Simulation summary

| formula | space group | method | interband ε2 (3 eV) | interband ε2 (5 eV) |
|---|---|---|---|---|
| NiCu5Zn2 | P4/mmm | r²SCAN | 6.5 | 7.5 |